## SnNbSe₂ (tin niobium selenide) (P6₃/mmc, #194)
r2SCAN meta-GGA results
bare conduction-electron plasma energy E_p: 3.91 eV
lowest bare plasma energy over all polarisations: 2.03 eV
energy of the lowest plasmon mode: 19.03 eV
absorptance averaged over the solar spectrum in the opaque limit: 51 %
visible light transmission (VLT) through a 10 nm film: 40 %
bandwidth of hyperbolic dispersion: 0.44 eV

## double hexagonal close-packed cerium metal
r2SCAN meta-GGA results
bare conduction-electron plasma energy E_p: 4.21 eV
energy of the lowest plasmon mode: 10.98 eV
plasmonic FOM (−Re ε/Im ε) at 633 nm: 0.23
absorptance averaged over the solar spectrum in the opaque limit: 25 %
visible light transmission (VLT) through a 10 nm film: 9 %
bandwidth of hyperbolic dispersion: 0.00 eV

## PdPt₄Sb₂ (palladium platinum antimonide) (P4/mmm, #123)
r2SCAN meta-GGA results
bare conduction-electron plasma energy E_p: 5.06 eV
lowest bare plasma energy over all polarisations: 4.76 eV
energy of the lowest plasmon mode: 14.69 eV
absorptance averaged over the solar spectrum in the opaque limit: 39 %
visible light transmission (VLT) through a 10 nm film: 17 %
bandwidth of hyperbolic dispersion: 0.00 eV

## Mg-Mn-Ni compound MgMn₂Ni₉ (P4/mmm, #123)
r2SCAN meta-GGA results
bare conduction-electron plasma energy E_p: 4.74 eV
lowest bare plasma energy over all polarisations: 4.48 eV
energy of the lowest plasmon mode: 10.93 eV
plasmonic FOM (−Re ε/Im ε) at 633 nm: 0.06
absorptance averaged over the solar spectrum in the opaque limit: 36 %
visible light transmission (VLT) through a 10 nm film: 17 %

## BC₂La₂ (I4/mmm, #139)
r2SCAN meta-GGA results
bare conduction-electron plasma energy E_p: 4.29 eV
lowest bare plasma energy over all polarisations: 3.58 eV
energy of the lowest plasmon mode: 5.60 eV
absorptance averaged over the solar spectrum in the opaque limit: 60 %
visible light transmission (VLT) through a 10 nm film: 69 %
bandwidth of hyperbolic dispersion: 0.00 eV

## Sr-La-Cu compound Sr₂LaCu₉ (R-3m, #166)
r2SCAN meta-GGA results
bare conduction-electron plasma energy E_p: 3.45 eV
lowest bare plasma energy over all polarisations: 3.36 eV
energy of the lowest plasmon mode: 10.76 eV
plasmonic FOM (−Re ε/Im ε) at 633 nm: 0.60
absorptance averaged over the solar spectrum in the opaque limit: 34 %
visible light transmission (VLT) through a 10 nm film: 35 %

## YRhSb (Pnma)
r2SCAN meta-GGA results
bare conduction-electron plasma energy E_p: 3.65 eV
lowest bare plasma energy over all polarisations: 3.07 eV
energy of the lowest plasmon mode: 16.32 eV
absorptance averaged over the solar spectrum in the opaque limit: 54 %
visible light transmission (VLT) through a 10 nm film: 35 %
bandwidth of hyperbolic dispersion: 0.00 eV

## Hf-Cu-Ga compound Hf₂Cu₂Ga₃ (Cmcm, #63)
r2SCAN meta-GGA results
bare conduction-electron plasma energy E_p: 3.10 eV
lowest bare plasma energy over all polarisations: 2.49 eV
energy of the lowest plasmon mode: 15.29 eV
absorptance averaged over the solar spectrum in the opaque limit: 45 %
visible light transmission (VLT) through a 10 nm film: 23 %
bandwidth of hyperbolic dispersion: 0.00 eV

## In-Sn-Bi compound InSn₂Bi (P4/mmm, #123)
r2SCAN+rVV10 results
bare conduction-electron plasma energy E_p: 9.59 eV
lowest bare plasma energy over all polarisations: 9.48 eV
energy of the lowest plasmon mode: 12.88 eV
plasmonic FOM (−Re ε/Im ε) at 633 nm: 1.4
absorptance averaged over the solar spectrum in the opaque limit: 14 %
visible light transmission (VLT) through a 10 nm film: 13 %

## HfTiC (C2/m)
r2SCAN meta-GGA results
bare conduction-electron plasma energy E_p: 3.24 eV
lowest bare plasma energy over all polarisations: 2.47 eV
energy of the lowest plasmon mode: 17.87 eV
plasmonic FOM (−Re ε/Im ε) at 633 nm: 0.02
absorptance averaged over the solar spectrum in the opaque limit: 49 %
visible light transmission (VLT) through a 10 nm film: 35 %

## Y4AsS2 (C2/m)
r2SCAN meta-GGA results
bare conduction-electron plasma energy E_p: 2.29 eV
lowest bare plasma energy over all polarisations: 2.13 eV
energy of the lowest plasmon mode: 15.23 eV
absorptance averaged over the solar spectrum in the opaque limit: 56 %
visible light transmission (VLT) through a 10 nm film: 48 %
bandwidth of hyperbolic dispersion: 0.00 eV

## HfPd2Pt5 (Fmmm)
r2SCAN meta-GGA results
bare conduction-electron plasma energy E_p: 4.20 eV
lowest bare plasma energy over all polarisations: 3.79 eV
plasmonic FOM (−Re ε/Im ε) at 633 nm: 0.38
absorptance averaged over the solar spectrum in the opaque limit: 31 %
visible light transmission (VLT) through a 10 nm film: 15 %
bandwidth of hyperbolic dispersion: 0.00 eV

## La3Ni2In3 (P-62m)
r2SCAN meta-GGA results
bare conduction-electron plasma energy E_p: 3.28 eV
lowest bare plasma energy over all polarisations: 2.71 eV
energy of the lowest plasmon mode: 11.89 eV
plasmonic FOM (−Re ε/Im ε) at 633 nm: 0.24
absorptance averaged over the solar spectrum in the opaque limit: 40 %
visible light transmission (VLT) through a 10 nm film: 27 %

## AuZn3 (P63/mmc)
r2SCAN meta-GGA results
bare conduction-electron plasma energy E_p: 8.62 eV
energy of the lowest plasmon mode: 12.59 eV
plasmonic FOM (−Re ε/Im ε) at 633 nm: 0.19
absorptance averaged over the solar spectrum in the opaque limit: 23 %
visible light transmission (VLT) through a 10 nm film: 12 %
bandwidth of hyperbolic dispersion: 0.00 eV

## ScIrZn2 (Pmmn)
r2SCAN meta-GGA results
bare conduction-electron plasma energy E_p: 4.25 eV
lowest bare plasma energy over all polarisations: 3.99 eV
energy of the lowest plasmon mode: 14.73 eV
absorptance averaged over the solar spectrum in the opaque limit: 46 %
visible light transmission (VLT) through a 10 nm film: 18 %
bandwidth of hyperbolic dispersion: 0.00 eV

## Ta4CuGaC2 (P-6m2)
r2SCAN meta-GGA results
bare conduction-electron plasma energy E_p: 3.14 eV
lowest bare plasma energy over all polarisations: 2.44 eV
energy of the lowest plasmon mode: 20.19 eV
plasmonic FOM (−Re ε/Im ε) at 633 nm: 0.09
absorptance averaged over the solar spectrum in the opaque limit: 43 %
visible light transmission (VLT) through a 10 nm film: 27 %

## Sr-Pt compound Sr₇Pt₃ (Pnma, #62)
r2SCAN meta-GGA results
bare conduction-electron plasma energy E_p: 1.62 eV
lowest bare plasma energy over all polarisations: 1.50 eV
energy of the lowest plasmon mode: 7.25 eV
plasmonic FOM (−Re ε/Im ε) at 633 nm: 0.50
absorptance averaged over the solar spectrum in the opaque limit: 45 %
visible light transmission (VLT) through a 10 nm film: 45 %

## Mn-Fe-Pt compound MnFePt₆ (P4/mmm, #123)
r2SCAN meta-GGA results
bare conduction-electron plasma energy E_p: 5.73 eV
lowest bare plasma energy over all polarisations: 5.58 eV
plasmonic FOM (−Re ε/Im ε) at 633 nm: 0.31
absorptance averaged over the solar spectrum in the opaque limit: 33 %
visible light transmission (VLT) through a 10 nm film: 15 %
bandwidth of hyperbolic dispersion: 0.00 eV

## PdCuAg2 (F-43m)
r2SCAN meta-GGA results
bare conduction-electron plasma energy E_p: 6.99 eV
plasmonic FOM (−Re ε/Im ε) at 633 nm: 0.59
absorptance averaged over the solar spectrum in the opaque limit: 29 %
visible light transmission (VLT) through a 10 nm film: 34 %
average interband ε₂ between 800 and 2500 nm: 13

## V-Al compound VAl₁₂ (Im-3, #204)
r2SCAN meta-GGA results
bare conduction-electron plasma energy E_p: 4.19 eV
energy of the lowest plasmon mode: 16.41 eV
plasmonic FOM (−Re ε/Im ε) at 633 nm: 0.47
absorptance averaged over the solar spectrum in the opaque limit: 26 %
visible light transmission (VLT) through a 10 nm film: 8 %
average interband ε₂ between 800 and 2500 nm: 84

## YRh₂Ge (yttrium rhodium germanide) (P6₃/mmc, #194)
r2SCAN meta-GGA results
bare conduction-electron plasma energy E_p: 3.02 eV
lowest bare plasma energy over all polarisations: 1.70 eV
energy of the lowest plasmon mode: 17.15 eV
plasmonic FOM (−Re ε/Im ε) at 633 nm: 0.28
absorptance averaged over the solar spectrum in the opaque limit: 38 %
visible light transmission (VLT) through a 10 nm film: 23 %

## La3PdPt2Pb3 (P-62m)
r2SCAN meta-GGA results
bare conduction-electron plasma energy E_p: 2.65 eV
lowest bare plasma energy over all polarisations: 2.26 eV
energy of the lowest plasmon mode: 12.61 eV
plasmonic FOM (−Re ε/Im ε) at 633 nm: 0.08
absorptance averaged over the solar spectrum in the opaque limit: 44 %
visible light transmission (VLT) through a 10 nm film: 26 %

## Sc-Ni-Ag compound Sc₃Ni₂Ag₃ (P-62m, #189)
r2SCAN meta-GGA results
bare conduction-electron plasma energy E_p: 3.88 eV
lowest bare plasma energy over all polarisations: 3.68 eV
energy of the lowest plasmon mode: 11.12 eV
plasmonic FOM (−Re ε/Im ε) at 633 nm: 0.38
absorptance averaged over the solar spectrum in the opaque limit: 39 %
visible light transmission (VLT) through a 10 nm film: 31 %

## InSn₄S₅ (indium tin sulfide) (I4/m, #87)
r2SCAN meta-GGA results
bare conduction-electron plasma energy E_p: 2.46 eV
lowest bare plasma energy over all polarisations: 2.36 eV
energy of the lowest plasmon mode: 15.72 eV
onset of interband transitions: 0.49 eV
absorptance averaged over the solar spectrum in the opaque limit: 51 %
visible light transmission (VLT) through a 10 nm film: 20 %

## Fe5Co2 (R-3m)
r2SCAN meta-GGA results
bare conduction-electron plasma energy E_p: 6.27 eV
lowest bare plasma energy over all polarisations: 6.09 eV
energy of the lowest plasmon mode: 6.98 eV
plasmonic FOM (−Re ε/Im ε) at 633 nm: 0.08
absorptance averaged over the solar spectrum in the opaque limit: 38 %
visible light transmission (VLT) through a 10 nm film: 24 %

## ordered YTe₀.₂₅Se₀.₅S₀.₂₅ (P2/m, #10)
r2SCAN meta-GGA results
bare conduction-electron plasma energy E_p: 3.25 eV
lowest bare plasma energy over all polarisations: 2.07 eV
energy of the lowest plasmon mode: 16.77 eV
plasmonic FOM (−Re ε/Im ε) at 633 nm: 0.72
absorptance averaged over the solar spectrum in the opaque limit: 44 %
visible light transmission (VLT) through a 10 nm film: 55 %

## Pd₂IrSe₂ (palladium iridium selenide) (Ibam, #72)
r2SCAN meta-GGA results
bare conduction-electron plasma energy E_p: 3.22 eV
energy of the lowest plasmon mode: 20.00 eV
absorptance averaged over the solar spectrum in the opaque limit: 46 %
visible light transmission (VLT) through a 10 nm film: 23 %
bandwidth of hyperbolic dispersion: 0.00 eV
average interband ε₂ between 800 and 2500 nm: 28

## Mg-Ir-In compound MgIr₃In₂ (P4/mmm, #123)
r2SCAN meta-GGA results
bare conduction-electron plasma energy E_p: 5.46 eV
lowest bare plasma energy over all polarisations: 5.11 eV
energy of the lowest plasmon mode: 17.70 eV
plasmonic FOM (−Re ε/Im ε) at 633 nm: 0.10
absorptance averaged over the solar spectrum in the opaque limit: 43 %
visible light transmission (VLT) through a 10 nm film: 28 %

## AsGe₂Rh₅ (Pbam, #55)
r2SCAN meta-GGA results
bare conduction-electron plasma energy E_p: 2.27 eV
lowest bare plasma energy over all polarisations: 2.10 eV
energy of the lowest plasmon mode: 21.72 eV
absorptance averaged over the solar spectrum in the opaque limit: 44 %
visible light transmission (VLT) through a 10 nm film: 21 %
bandwidth of hyperbolic dispersion: 0.00 eV

## AgSe₃ (silver selenide) (I4/mmm, #139)
r2SCAN meta-GGA results
bare conduction-electron plasma energy E_p: 7.88 eV
lowest bare plasma energy over all polarisations: 7.70 eV
energy of the lowest plasmon mode: 3.68 eV
extent of the optically clear region above the plasmon energy: 0.00 eV
plasmonic FOM (−Re ε/Im ε) at 633 nm: 5.4
absorptance averaged over the solar spectrum in the opaque limit: 9 %

## Ag-Zn-Al compound Ag₂Zn₂Al₃ (P2₁/c, #14)
r2SCAN meta-GGA results
bare conduction-electron plasma energy E_p: 5.42 eV
lowest bare plasma energy over all polarisations: 4.98 eV
energy of the lowest plasmon mode: 12.55 eV
plasmonic FOM (−Re ε/Im ε) at 633 nm: 0.93
absorptance averaged over the solar spectrum in the opaque limit: 22 %
visible light transmission (VLT) through a 10 nm film: 13 %

## TiVGe (titanium vanadium germanide) (I4/mmm, #139)
r2SCAN meta-GGA results
bare conduction-electron plasma energy E_p: 3.40 eV
lowest bare plasma energy over all polarisations: 2.67 eV
energy of the lowest plasmon mode: 18.76 eV
plasmonic FOM (−Re ε/Im ε) at 633 nm: 0.03
absorptance averaged over the solar spectrum in the opaque limit: 43 %
visible light transmission (VLT) through a 10 nm film: 22 %